With r²SCAN, we obtain for Li5ZrN3 in Imm2, orthorhombic a net magnetic moment of 0.00 μB/formula unit.
Calculations on LaPdNi4 in Cmmm, orthorhombic with GGA-PBEsol yield a magnetic moment per formula unit of 1.07 μB.
With r²SCANh, we obtain for RbTlSe3 in P21/c, monoclinic a total spin moment of 0.00 μB/formula unit.
With r²SCAN+rVV10, we obtain for Mg2GaSn in Amm2, orthorhombic a net magnetic moment of 0.00 μB/formula unit.
With HSE06+D3, we obtain for antimony oxybromide in P4/nmm, tetragonal a magnetic moment of 0.00 μB per formula unit.
Calculations on BaMnO4 in P212121 with r²SCAN+U yield a magnetic moment of 1.00 μB per formula unit.
With PBE+U, we obtain for Cs3Ni2O4 in F222, orthorhombic (remark: another spin order may be lower) a total spin moment of 0.55 μB/formula unit.
With r²SCAN+U, we obtain for BaCu30O16 in C222, orthorhombic a total spin moment of 0.00 μB per formula unit.
Calculations on OsHBrCl5 in Cm, monoclinic with r²SCAN+D3(BJ) (remark: another spin order may be lower) yield a magnetic moment per formula unit of 3.00 μB.
Calculations on La2Ti2O7 in P21 with r²SCAN yield a net magnetic moment of 0.00 μB per formula unit.
Calculations on B2 FeCo in Pm-3m, cubic with GGA-PBEsol yield a net moment per formula unit of 4.47 μB.
Calculations on U2ReIr in Pmm2 with r²SCAN yield a net magnetic moment per formula unit of 0.03 μB.
With GGA-PBEsol, we obtain for Li3Ti4O8 in P-4m2, tetragonal (remark: the magnetic order is undecided) a magnetic moment of 0.48 μB per formula unit.
Calculations on orthorhombic NH4MnF3 perovskite with r²SCAN+U yield a magnetic moment of 0.00 μB per formula unit.
Calculations on Y3Si2 in P4/mbm with r²SCAN+rVV10 (remark: the magnetic order is undecided) yield a net moment per formula unit of 0.68 μB.
With r²SCAN+U, we obtain for CeU2O6 in P-1, triclinic (remark: the magnetic order is undecided) a total spin moment per formula unit of 0.00 μB.
Calculations on AgGaGeSe4 in I-4, tetragonal with r²SCAN yield a total spin moment of 0.00 μB per formula unit.
Calculations on Cu2InGaTe4 in I-4, tetragonal with r²SCAN+rVV10 yield a magnetic moment of 0.00 μB/formula unit.
Calculations on Ru3Co in P-6m2, hexagonal with GGA-PBEsol (remark: doubtful) yield a magnetic moment per formula unit of 0.00 μB.
With r²SCAN+rVV10, we obtain for AgTaO(SeO3)2 in Cmcm a net moment of 0.00 μB per formula unit.
Calculations on MnScN2 in C2/m with r²SCAN yield a magnetic moment of 0.00 μB per formula unit.
Calculations on RbCrSe2 in R3m, rhombohedral with r²SCANh yield a magnetic moment of 3.0 μB per formula unit.
Calculations on MoBr2Cl in C2/c, monoclinic with r²SCAN+U+rVV10 yield a magnetic moment per formula unit of 3.0 μB.
With GGA-PBEsol, we obtain for RbBi3O5 in Pc a total magnetic moment per formula unit of 0.00 μB.